Calculated properties

Compound  Space group  Case  Method  Remark  Result  expt.
NaSrInF6  P-31c  -  r2SCAN + SOC  -  valence spin splitting 0.00 meV; valence spin splitting coefficient α 0.00 eV Å; conduction spin splitting 0.00 meV; conduction spin splitting coefficient α 0.00 eV Å  -
Fe$_{3}$O$_{2}$(BO$_{3}$) ludwigite  Pbam  -  r2SCAN+U  -  energy above hull 0.0 meV/atom; density 4.76 g/cm³  density = 4.7 g/cm³ (paigeite)
Ca2V3O8  C2/m  -0.75% biaxial strain in the (001) plane  HSE  -  computed band gap 2.44 eV  -
SrMg2Ga2N4  Cm  -  r²SCAN  -  powder d 6.67 pm/V; largest d with pump and harmonic polarised alike 13.0 pm/V; Miller ratio 0.075 pm/V  -
C10H18AgN3O6  P-1  -  r2SCAN+rVV10  -  mean electron mass 41.00 electron masses  -
rhombohedral Ca$_{7}$SCl$_{12}$  R-3  -  r2SCAN+rVV10  -  electron density of states mass 2.3 m_e; effective density of conduction states at 300 K 9e+19 per cm³; distance to the next conduction band 0.23 eV; hole mass 5.1 m_e; hole density of states mass 12 m_e; effective density of valence states at 300 K 1e+21 per cm³  -
monoclinic CuCdMn$_{2}$O$_{6}$  C2/m  temperature: 300, mass of: Cd, mass: 200.6  Boltzmann equation in r2SCAN+U, with Cd's mass set to 200.6  without scattering by spins  lattice thermal conductivity along b at 300 K by the Boltzmann equation in r2SCAN+U, with one element's mass changed 9.12 W/(m K); lattice thermal conductivity along c at 300 K by the Boltzmann equation in r2SCAN+U, with one element's mass changed 5.78 W/(m K)  -
orthorhombic perovskite zinc metagermanate  -  -  HSE  -  onset of strong absorption (10 per μm) 5.075 eV; reflectance at 589 nm 10.79 %; refractive index at 589 nm 1.978; extinction coefficient at 589 nm 0.000; refractive index at 193 nm 2.229; extinction coefficient at 193 nm 0.312  -
CaPd2Sn  Pna21  (100) surface, 11.2 Å film  GGA-PBEsol  -  surface energy 1.07 J/m²  -
monoclinic Sr$_{4}$BiI$_{5}$  C2/m  Te substitutional on I, Wyckoff position 4i (0.33, 0, 0.15), at the chemical potential limit that most favours the defect  r2SCAN+rVV10 with HSE06 band edges  further charges may be stable  formation energy with Fermi level at valence band top (charge 0) 1.11 eV; formation energy with Fermi level at valence band top (charge -1) 1.58 eV  -
Ba2HfS2Se2  I4/mmm  -  SG4  -  lowest optical phonon at the zone centre (negative if imaginary) 55.07 cm⁻¹  -
orthorhombic Sr$_{2}$Pd$_{2}$Ge  Fdd2  -  r²SCAN  -  bulk modulus 57 GPa  -
rhombohedral Ag$_{3}$Sc$_{3}$TiS$_{8}$  R-3m  -  r²SCAN  -  electron density of states mass 4.7 m_e; effective density of conduction states at 300 K 2.6e+20 per cm³; distance to the next conduction band 0.00 eV; hole mass 0.64 m_e; hole density of states mass 1.9 m_e; effective density of valence states at 300 K 6.4e+19 per cm³  -
Sn3As4  P-43m  holes  r2SCAN + SOC  The undoped crystal's own electrons and holes change the coefficient by 10 μV/K or more up to 10¹⁹ per cm³ at 900 K, and the second set's often at heavier doping and lower temperature too. Those values hang on the gap, and on giving electrons and holes the same relaxation time. r2SCAN usually makes a gap too narrow. HSE06 gives these bands a gap of 1.09 eV  Seebeck coefficient at 300 K (doping 1e+18 per cm³) 642 μV/K; Seebeck coefficient at 300 K (doping 1e+19 per cm³) 444 μV/K; Seebeck coefficient at 300 K (doping 1e+20 per cm³) 248 μV/K; Seebeck coefficient at 300 K (doping 1e+21 per cm³) 69 μV/K  -
HfVSe4  P2/m  -  r2SCAN+rVV10  -  net moment 0.19 μB per atom  -
tetragonal Ca$_{3}$LaMg$_{4}$  P4/mmm  -  r²SCAN  -  magnetisation 0.020 T; spin polarisation at Fermi level 7 %  -
tetragonal SrCa$_{2}$LaRu  P4/mmm  -  vdW-DF-cx  -  density of states within about 0.4 eV of the Fermi level 0.860 states/eV per atom  -
Cu2CrSe4  I-42m  -  r2SCAN+rVV10  -  highest phonon frequency 383 cm-1; highest longitudinal phonon frequency at gamma 378 cm-1; mean phonon frequency 180 cm-1; Debye temperature of the mean phonon frequency 345 K; widest phonon gap 108 cm-1; zero point energy 33.5 meV/atom  -
tetragonal Cr$_{3}$CoNi$_{12}$  P4/mmm  -  r2SCAN + SOC  -  spin magnetisation 0.91 T  -
orthorhombic Sc$_{3}$AlO$_{6}$  Cmc2$_{1}$  -  r²SCAN  -  mean Bader basin volume (Sc) 8.4 Å³; mean Bader basin volume (Al) 3.6 Å³; mean Bader basin volume (O) 13.3 Å³  -
monoclinic CuBSeS  Cc  hole transport  PBEsol on HSE06 bands + SOC  Along at least one direction, the mobility isn't converged; The power factor isn't converged with the carriers' mesh of wavevectors  drift mobility at 300 K 690 cm²/(V s); weighted mobility at 300 K 330 cm²/(V s); diffusion coefficient at 300 K 18 cm²/s; momentum relaxation time at 300 K 170 fs; conductivity mass at 300 K 0.43 m_e; density of states mass of all valleys at 300 K 0.61 m_e  -
trigonal K$_{2}$MgCoH$_{6}$  P-3m1  -  PBEsol+DMFT  -  largest lasting moment of a d shell in the paramagnet 0.274 μB; largest instantaneous moment of a d shell 1.229 μB; mass enhancement of the quasiparticles 1.287  -
trigonal CsK$_{2}$ScP$_{2}$O$_{8}$  P-3m1  Na substitutional on K, 1-in-4 replacement  r²SCAN  -  computed widest gap near the Fermi level 4.794 eV; computed gap between filled and empty levels 4.794 eV  -
Mg$_{x}$Zn$_{1-x}$O (x = 0.754)  Fm-3m  random substitutional alloy  r²SCAN  -  volume 9.4 Å³ per atom  -
(021) orthorhombic C$_{12}$H$_{12}$HoNaO$_{12}$ surface  C222$_{1}$  HO (out of CHO$_{2}$) termination above O, a half layer of O, CO (out of CHO$_{2}$) and C$_{2}$H$_{2}$, from the bulk band edges  HSE  4f levels left out  surface electron affinity 3.74 eV  -
pseudocubic Si$_{3}$P$_{4}$  P-43m  H in an interstitial position, under the most favorable growth conditions for the defect  r2SCAN with HSE06 band edges  -  formation energy with Fermi level in mid gap 0.77 eV  -
B19 MoIr  Pmma  -  r²SCAN  -  energy of formation -0.34 eV per atom  -
monoclinic ordered In$_{0.3}$Ga$_{0.7}$  C2/m  -  r²SCAN  -  plasma frequency 7.24 eV; rms Fermi velocity 10.4 ×10⁵ m/s; resistivity times mean free path 10.6 ×10⁻¹⁶ Ω m²; lowest plasma frequency 6.21 eV; highest plasma frequency 8.15 eV; resistivity times mean free path along best axis 8.75 ×10⁻¹⁶ Ω m²  -
cubic BN (boron nitride)  F-43m  complex formed by a B vacancy and H in an interstitial position  HSE  shallow levels aren't counted  highest stable charge 1 e; lowest stable charge -2 e  -
monoclinic Zn$_{3}$Se$_{2}$S  Cc  Cr substitutional on Zn, 4a site (0.02, 0.42, 0.01), most favorable growth conditions for the defect  r2SCAN with HSE06 band edges  -  formation energy with Fermi level at valence band top (charge +2) 0.01 eV; formation energy with Fermi level at valence band top (charge +1) 0.06 eV; formation energy with Fermi level at valence band top (charge 0) 0.96 eV; formation energy with Fermi level at valence band top (charge -1) 3.15 eV  -
orthorhombic Sr$_{2}$LaGaO$_{5}$  Fmmm  Zr substitutional on La, under the most favorable growth conditions for the defect  r2SCAN with HSE06 band edges  -  formation energy with Fermi level in mid gap 0.94 eV  -
orthorhombic SrNi$_{2}$Ge  Pmmn  -  MS-B86bl  doubtful: the average over energy may be far from the value at the Fermi level itself, and can even change the other way  density of states within about 0.4 eV of the Fermi level 0.485 states/eV per atom  -